Computed values

Compound; Space group; Method; Remark; Result
SnPtNb₁₄; #65; DFT (r2SCAN); -; density of states at the Fermi energy including spin-orbit interaction 0.91 per eV per atom
Ni₃Te₄; #12; DFT (r2SCAN); -; density of states at the Fermi energy including spin-orbit interaction 0.54 per eV per atom
Sn₄Mn₄Sm₃; #71; DFT (r2SCAN); 4f levels left out; density of states at the Fermi energy including spin-orbit interaction 0.54 per eV per atom
Ir₃YB₂; #191; DFT (r2SCAN); -; "density of states at the Fermi energy including spin-orbit interaction 0.32 per eV per atom; E_coh (SOC) 6.67 eV/atom"
NiTa₂Se₇; #12; r2SCAN+rVV10; -; density of states at the Fermi energy including spin-orbit interaction 0.11 per eV per atom
Sn₂Ga₂Sr; #139; DFT (r2SCAN); -; density of states at the Fermi energy including spin-orbit interaction 0.35 per eV per atom
SnIn₄MgS₈; #160; DFT (r2SCAN); -; density of states at the Fermi energy including spin-orbit interaction 0.20 per eV per atom
Sc3HfAl4; Pmma; DFT (r2SCAN); -; "density of states at the Fermi energy including spin-orbit interaction 0.57 per eV per atom; E_coh (SOC) 4.48 eV/atom"
Sn₃Pt₄NiCa₂; #115; DFT (r2SCAN); -; density of states at the Fermi energy including spin-orbit interaction 0.45 per eV per atom
SrLaNi2Sn4; Amm2; DFT (r2SCAN); -; density of states at the Fermi energy including spin-orbit interaction 0.44 per eV per atom
Ba2AgAuP2; P-6m2; r2SCAN+rVV10; -; density of states at the Fermi energy including spin-orbit interaction 0.017 per eV per atom
SnCu₃Ni₄; #51; DFT (r2SCAN); -; density of states at the Fermi energy including spin-orbit interaction 0.50 per eV per atom